Calculated properties

With r2SCAN+rVV10, we obtain for the neutral point defect Vac_Al in orthorhombic K2NaAlP2 in Ibam, No. 72 (Al-rich conditions) an E_f of 4.71 eV.